Task: estimate the WC result for tetragonal PdRh$_{2}$Ti (P4/mmm, tetragonal).
Answer: cell volume 56.19 Å³ and number of formula units Z 1

Q: What does MACE-MPA-0 (machine-learned potential) give for ilmenite MgO$_{3}$Sn?
A: The cell volume (hexagonal axes, Z = 6) is 351.0 Å³.

Task: estimate the PBE result for tetragonal AlBe$_{2}$CuS$_{4}$ (I-4, tetragonal).
Answer: cell volume 263.7 Å³ and number of formula units Z 2

Task: estimate the r2SCAN result for rhombohedral In$_{2}$N$_{3}$Ti$_{5}$ (R-3m, rhombohedral).
Answer: cell volume (hexagonal axes, Z = 3) 399.6 Å³